a (210)-oriented orthorhombic Y2TiO5 surface (space group Pnma, orthorhombic) was studied in r²SCAN, where its surface IP equals 6.6 eV. LaTh3As4 (space group Cmmm, orthorhombic) was studied in r2SCAN+rVV10, where its mean Bader basin volume V_Bader of La equals 22.5 Å^3, its mean Bader basin volume V_Bader of Th equals 23.8 Å^3 and its mean Bader basin volume V_Bader of As equals 31.3 Å^3. Within r2SCAN+rVV10, a-Si-B-O-N (cation ratio Si:B = 76:24, N/(N+O) = 0.4) (remark: a learned potential made the glass) is found to have a Born effective charge averaged over B atoms of 2.12 e, a Born effective charge averaged over N atoms of -2.04 e, a Born effective charge averaged over O atoms of -1.73 e and a Born effective charge averaged over Si atoms of 3.19 e. C14H12ClCoN11 (space group P21, monoclinic) was studied in r2SCAN+rVV10, where its elastic modulus c46 equals 2.4 GPa. KSbTe2S6 (space group R3, rhombohedral) was studied in r2SCAN+rVV10, where its electron effective mass m_n* (density of states) equals 1.6 m₀, its electron effective density of states (Nc) at 300 K equals 5e+19 cm^-3, its E_CB2 − E_CB1 equals 0.07 eV, its m_h* equals 1.3 m₀, its effective hole mass for density of states calculations equals 1.1 m₀ and its valence band effective density of states N_v at 300 K equals 2.8e+19 cm^-3. Within HSE, BaCuMnS3 (space group Cmcm, orthorhombic) is found to have a computed energy gap of 0.0 eV. Within r²SCAN, a neutral Fe-on-Sb antisite (next to 2 Co and 1 Fe) in FeCoSb4 (space group P2/m) (24-atom cell) is found to have a density of states N(E) averaged over approximately E_F ± 0.4 eV of 0.448 states/eV per atom, a degree of spin polarisation around E_F of -22.12 %, a net spin magnetic moment per cell of 8.649 Bohr magnetons and a highest spin moment of any atom of 3.184 Bohr magnetons. Within r²SCAN, La4Ag2In5 (space group P2/m, monoclinic) is found to have a La 5d contribution to N(E_F) in states per eV per La atom of 1.15, a La 4f contribution to N(E_F) in states per eV per La atom of 0.12, an Ag 4d contribution to N(E_F) in states per eV per Ag atom of 0.047, an In 5s contribution to N(E_F) in states per eV per In atom of 0.043 and an In 5p contribution to N(E_F) in states per eV per In atom of 0.50.